Calculated properties

At the PBE+D3(BJ) level, TaMoSe4 [Cm] shows a unit cell volume of 243.0 Å³ and a number of atoms in the cell of 12.

According to r2SCAN+rVV10, K2HgSnTe4 [I-42m] has a unit cell volume of 540.0 Å³ and a number of formula units Z of 2.